Simulation summary

## Sr2CuCoSi2 (space group P-4m2)
DFT (r2SCAN) results
magnetic moment: 0.21 μB per atom